| Formula | Symmetry | Theory | Result |
|---|---|---|---|
| Cu5Ir | P4/mmm | MACE-MPA-0 (machine-learned potential) | cell volume 74.94 Å³; number of formula units Z 1 |
| Ir2Be3 | P-3m1 | r2SCAN meta-GGA | cell volume (Z = 1) 59.55 Å³ |
| Pt2Bi3Sb | R-3 | r2SCAN+rVV10 | cell volume (hexagonal axes) 890.3 Å³; number of atoms in the cell 36 |
| D0c Pt3Al | - | LDA+SOC | cell volume (16 atoms) 228.1 Å³ |
| Rb2OsBr6 | Fm-3m | CHGNet 0.3.0 (machine-learned potential) | cell volume 1239 Å³; number of formula units Z 4 |
| CrP4O12 | P-1 | r2SCAN+U | cell volume (34 atoms) 453.6 Å³ |
| ZrS2 | P21/m | DFT (PBEsol) | cell volume (6 atoms) 117.8 Å³ |
| Ge3SnC4 | P3m1 | rev-vdW-DF2 | cell volume 133.5 Å³; number of formula units Z 1 |